{"formula": "Pt₂Si₃", "sg": "P6₃/mmc, #194", "xc": "DFT (r2SCAN)", "C_abs/V of a small sphere in water (400–700 nm) [μm²/μm³]": 16, "C_abs/V of a small sphere in water (700–1350 nm) [μm²/μm³]": 7.4}
{"formula": "C₂₀H₁₈CdN₂O₁₀", "sg": "P-1, #2", "xc": "r2SCAN+rVV10", "compression modulus [GPa]": 21}
{"formula": "CuRh₆Zn₅", "sg": "Immm, #71", "xc": "DFT (r2SCAN)", "absorptive part of the interband relative permittivity at 0.5 eV": 98, "absorptive part of the interband relative permittivity at 0.75 eV": 37, "absorptive part of the interband relative permittivity at 1 eV": 18, "absorptive part of the interband relative permittivity at 1.25 eV": 12, "absorptive part of the interband relative permittivity at 1.5 eV": 10, "absorptive part of the interband relative permittivity at 2 eV": 11}
{"formula": "FePt₆Zn", "sg": "P4/mmm, #123", "xc": "DFT (r2SCAN)", "minimum Fe–Pt interatomic distance [Å]": 2.73, "nearest-neighbour Pt–Pt distance [Å]": 2.73, "minimum Pt–Zn interatomic distance [Å]": 2.75}
{"formula": "La2Br5", "sg": "P21/m", "xc": "r2SCAN+rVV10", "mean force-constant self-term for La [N/m]": 111, "mean force-constant self-term for Br [N/m]": 60}
{"formula": "GeF2", "sg": "P212121", "xc": "r2SCAN+rVV10", "ΔH_f [eV atom⁻¹]": -2.20, "observed": "formation enthalpy -157.3 kcal/mol (single crystal, 298 K, fluorine bomb calorimetry)"}
{"formula": "N₄OSr₈", "sg": "F-43m, #216", "xc": "r2SCAN+rVV10", "O 2p PDOS per atom integrated over occupied states": 5.4, "centre of gravity of the occupied O 2p states with respect to the top of the valence band [eV]": -3.12, "N 2p PDOS per atom integrated over occupied states": 4.8, "centre of gravity of the occupied N 2p states with respect to the top of the valence band [eV]": -1.49}
{"formula": "O₆SbSr₂Tl", "sg": "P2₁/c, #14", "xc": "DFT (r2SCAN)", "mean Tl Bader volume [Å³]": 15.1, "mean Sr Bader volume [Å³]": 16.3, "mean Sb Bader volume [Å³]": 8.9, "mean O Bader volume [Å³]": 13.9}
{"formula": "Mg₄Ni₂Y", "sg": "P4₂/mnm, #136", "xc": "DFT (r2SCAN)", "ħω_p [eV]": 4.20, "root mean square (RMS) electron velocity on the Fermi surface [×10⁵ m/s]": 4.75, "figure of merit ρ_0λ [×10⁻¹⁶ Ω m²]": 14.4, "min. plasma freq. [eV]": 3.74, "highest plasma frequency ω_p in any direction [eV]": 4.99, "ρλ product along the best axis [×10⁻¹⁶ Ω m²]": 10.5}
{"formula": "rock-salt NdTe (100)/bcc Na (100)", "xc": "r2SCAN+rVV10", "separation work [J/m²]": 0.412, "minimum interfacial distance [Å]": 3.04, "work function difference (film minus the substrate) [eV]": 0.609}
{"formula": "C₄H₁₀CaN₂O₁₀", "sg": "C2/c, #15", "xc": "hybrid DFT (HSE06)", "theoretical smallest direct gap [eV]": 5.38, "theoretical energy gap including spin-orbit interaction [eV]": 5.33}
{"formula": "In₂Pu", "sg": "Cmmm, #65", "case": "ε_biax = +2.25% in the (100) plane", "xc": "PBEsol+SOC", "remark": "not the ground state", "net magnetic moment μ [μ_B/atom]": 0.00}
{"formula": "IrSnZr", "sg": "P-62m, #189", "xc": "DFT (r2SCAN)", "density of states at the Fermi energy [per eV per atom]": 0.15}
{"formula": "C₁₀H₁₃Cl₂NO₄", "sg": "P-1, #2", "xc": "r2SCAN+rVV10", "C 2p PDOS per atom integrated over occupied states": 2.6, "centre of gravity of the occupied C 2p states with respect to the top of the valence band [eV]": -5.61, "H 1s PDOS per atom integrated over occupied states": 0.6, "centre of gravity of the occupied H 1s states with respect to the top of the valence band [eV]": -5.84, "O 2p PDOS per atom integrated over occupied states": 4.6, "centre of gravity of the occupied O 2p states with respect to the top of the valence band [eV]": -4.29}
{"formula": "CaMgYZn", "sg": "P4mm, #99", "xc": "PET-OMat-S (machine-learned potential)", "remark": "doubtful: it relaxed to a cell whose proportions differ from the given one's by over 8%", "Hill shear modulus [GPa]": 20.69, "Hill-averaged Young's modulus [GPa]": 51.95, "single-crystal elastic constant C11 [GPa]": 56.48, "single-crystal elastic constant C12 [GPa]": 27.31, "single-crystal elastic constant C13 [GPa]": 27.61, "single-crystal elastic constant C33 [GPa]": 43.13}
{"formula": "Zn4SeS3", "sg": "P-43m", "case": "electrons", "xc": "HSE06 + SOC", "thermopower at 300 K for a doping level of 1e+18 cm⁻³ [μV/K]": -283, "thermopower at 300 K for a doping level of 1e+19 cm⁻³ [μV/K]": -113, "thermopower at 300 K for a doping level of 1e+20 cm⁻³ [μV/K]": -30}
{"formula": "Al₅Ca₂Cu₅", "sg": "Pmmm, #47", "xc": "DFT (r2SCAN)", "nearest-neighbour Cu–Cu distance [Å]": 2.51, "minimum Cu–Al interatomic distance [Å]": 2.54, "minimum Ca–Cu interatomic distance [Å]": 3.02}
{"formula": "Sc2Ni3Zn", "sg": "P63/mmc", "xc": "DFT (r2SCAN)", "CIELAB lightness L*": 84, "a* value": 2, "b*": 7, "C*_ab": 7}
{"formula": "trigonal SnS₂ (0001) with a cubic GaSb (100) overlayer", "xc": "r2SCAN+rVV10 with HSE06 band edges", "valence band offset (film relative to the substrate) [eV]": 2.24, "conduction band offset (film relative to the substrate) [eV]": 0.57}
{"formula": "MnPdTi₂", "sg": "P4/mmm, #123", "xc": "DFT (r2SCAN)", "rigidity modulus [GPa]": 59.8, "modulus of elasticity [GPa]": 162, "Poisson's ratio": 0.35, "mass density [g/cc]": 7.50, "incompressibility K [GPa]": 183, "universal anisotropic index": 0.31}
{"formula": "orthorhombic dichromium boride", "xc": "DFT (LDA)", "N(E) within ~0.4 eV of E_F [states/eV per atom]": 0.826}
{"formula": "Al₇CaCuLa", "sg": "P4mm, #99", "xc": "DFT (r2SCAN)", "rigidity modulus [GPa]": 42.8, "modulus of elasticity [GPa]": 108, "Poisson's ratio": 0.26, "mass density [g/cc]": 3.57, "incompressibility K [GPa]": 73.2, "universal anisotropic index": 0.21}
{"formula": "LuSe₄Ta", "sg": "P2/c, #13", "case": "sheared by +5.4% between the [001] and [010] axes", "xc": "DFT (r2SCAN)", "m_e* [m_0]": 1.27}
{"formula": "Au₂GaSe₄Ta₂", "sg": "P3m1, #156", "xc": "hybrid DFT (HSE06)", "largest sphere-integrated Ta moment magnitude [μ_B]": 0.41}